## Nb₂N (niobium subnitride) (I4₁/amd)
r2SCAN+rVV10 results
N(E) within ~0.2 eV of E_F: 0.442 states/eV per atom